Simulation summary

We ran DFT (r2SCAN) on monoclinic Y2LaC6 [C2/m] and found that its E above hull is 46 meV/atom, its cohesive energy is 6.77 eV per atom, its electronic density of states at the Fermi level N(E_F) is 0.28 per eV per atom, its bare electronic specific heat coefficient γ is 5.85 mJ/(mol K²) and its D_calc is 4.80 g/cm^3.

We ran DFT (r2SCAN) on orthorhombic ZnAgMg3 [Cmcm] and found that its E above hull is 44 meV/atom, its cohesive energy is 2.00 eV per atom, its electronic density of states at the Fermi level N(E_F) is 0.30 per eV per atom, its bare electronic specific heat coefficient γ is 3.55 mJ/(mol K²) and its D_calc is 4.38 g/cm^3.

We ran DFT (r2SCAN) on orthorhombic AlMnP [Pnma] and found that its E above hull is 217 meV/atom, its cohesive energy is 3.77 eV per atom, its electronic density of states at the Fermi level N(E_F) is 0.23 per eV per atom, its bare electronic specific heat coefficient γ is 1.59 mJ/(mol K²) and its D_calc is 4.76 g/cm^3.

When rhombohedral SnAu3Ca4 [R-3m] is calculated with DFT (r2SCAN), the E above hull is 22 meV/atom, the cohesive energy is 3.54 eV per atom, the electronic density of states at the Fermi level N(E_F) is 0.35 per eV per atom, the bare electronic specific heat coefficient γ is 6.56 mJ/(mol K²), the D_calc is 7.33 g/cm^3 and the energy of formation including the spin-orbit interaction is -0.804 eV per atom.